DFT results

Li3Ag14GaBr18 (P31m) by HSE06 with spin-orbit coupling => Eg,dir − Eg (HSE06+SOC) 0.17 eV, decrease in the HSE06 bandgap on including SOC 0.03 eV